First-principles data

SOGGA11 run on KAlGeO4 in I-4 finished: lowest optical phonon at the zone centre (negative if imaginary) = 90.64 cm⁻¹
HSE06 run on PdKCsF₆ in P3m1 finished: theoretical least direct gap = 4.57 eV, theoretical band gap with spin-orbit coupling = 4.51 eV
r²SCAN run on CdAgAsO₄ in Fdd2 finished: theoretical band gap = 0.92 eV
r²SCAN run on Pd₂Ti₂GeSi in R3m, (0001) biaxial strain, ε = +2.4% finished: lowest optical phonon at the zone centre (negative if imaginary) = 60.36 cm⁻¹
r2SCAN+rVV10 and r2SCAN run on Ag₂SrSiSe₄ in I222 finished: mean longitudinal polar phonon = 18 meV
r²SCAN run on GaNb₄Ge in P4/mcc, (101) face, d_slab = 6.0 Å finished: density of states within about 0.2 eV of the Fermi level = 0.776 states/eV per atom
HSE06 run on RuNiYb₂O₆ in C2/m finished: theoretical band gap = 1.56 eV
r²SCAN run on AlCo₂Pr₂ in C2/c finished: largest spin moment within a sphere without 4f moments = 1.25 μB, best other order less best altermagnet = -9.1 meV per magnetic atom
PBEsol run on Ti₂CdC in R3m finished: formation energy = -0.60 eV/atom
HSE06 run on Al₄BP₅ in R3m (remark: doubtful: it includes the strain energy of another functional's geometry) finished: formation energy = -0.50 eV/atom
r2SCAN+rVV10 run on film of Zr₃Al₃C₅ (0001) on hexagonal BN (0001) finished: shortest distance across = 3.39 Å, interface dipole = 0.33 eV
r²SCAN run on Ga₃La₂Ge in Pmm2 finished: plasma frequency = 3.53 eV, rms Fermi velocity = 5.38 ×10⁵ m/s, resistivity times mean free path = 22.2 ×10⁻¹⁶ Ω m², lowest plasma frequency = 3.10 eV, highest plasma frequency = 3.90 eV, resistivity times mean free path along best axis = 18.3 ×10⁻¹⁶ Ω m²
PBEsol run on Zn₄Sc₃Si₂ in P6̄2m finished: bulk modulus = 105 GPa
HSE06+SOC run on Li₂SeO₄·H₂O in P2₁, electron transport finished: highest power factor over relaxation time (300 K) = 3.3 ×10¹⁰ W/(m K² s), highest power factor over relaxation time (600 K) = 9.1 ×10¹⁰ W/(m K² s), highest power factor over relaxation time (900 K) = 16 ×10¹⁰ W/(m K² s)
r2SCAN+rVV10 run on R-3m Bi(01-12) on Fm-3m PbS(100) finished: shortest distance across = 3.41 Å, interface dipole = 0.10 eV
r²SCAN run on Ca3Au2In3 in P-62m finished: states at the Fermi level = 0.42 per eV per atom
r2SCAN+rVV10 run on SnInMgAs₃ in Imm2 finished: formation energy = -0.34 eV/atom
r²SCAN run on Ag₃NaO₂ in Ibam finished: electrons per atom (filled shells, Ag 4d) = 9.7, band centre from the valence band top (filled shells, Ag 4d) = -3.53 eV, electrons per atom (filled shells, O 2p) = 5.1, band centre from the valence band top (filled shells, O 2p) = -3.39 eV
r2SCAN+SOC run on RbY(NH2)4 in C2/c finished: valence spin splitting = 0.00 meV, valence spin splitting coefficient α = 0.00 eV Å, conduction spin splitting = 0.00 meV, conduction spin splitting coefficient α = 0.00 eV Å
r2SCAN with HSE06 band edges run on Ga₂Cu₂SeS₃ in C2, N substituting for S (N(S)), 2b position, fractional coordinates 0, 0.24, 0.5 (remark: further charges may be stable) finished: emission width at 300 K (electron capture at charge 0) = 0.22 eV
r²SCAN run on C in Fd3̄m, Be substitutional adjacent to a C self-interstitial (Be(C)–Cᵢ) finished: binding energy (positive if they attract) (Be_C(-2) + C_i(0) → Be_C–C_i(-2)) = 0.76 eV
r²SCAN run on Si₂C in Cm finished: lattice constant a = 14.69 Å, lattice constant b = 3.269 Å, lattice constant c = 7.294 Å, β of the conventional cell = 109.3 °
derived from AMSET without the carriers' screening of phonons (r2SCAN's bands fitted to HSE06's, with spin-orbit coupling), and from the phonons' Boltzmann equation (r2SCAN) run on AgMg2GaTe4 in I-42m finished: peak figure of merit with holes at 600 K for the lattice scaled from 300 K = 0.415
HSE06 run on sigma-Ni₂P₂O₇ in P2₁/c, temperature: 300 (remark: without scattering by spins) finished: lattice thermal conductivity in its best direction at 300 K by the Boltzmann equation in HSE06 = 3.01 W/(m K), mean lattice thermal conductivity with one isotope of each element at 300 K by the Boltzmann equation in HSE06 = 2.65 W/(m K), lattice thermal conductivity along a at 300 K by the Boltzmann equation in HSE06 = 2.83 W/(m K), lattice thermal conductivity along b at 300 K by the Boltzmann equation in HSE06 = 2.60 W/(m K), lattice thermal conductivity along c at 300 K by the Boltzmann equation in HSE06 = 2.40 W/(m K)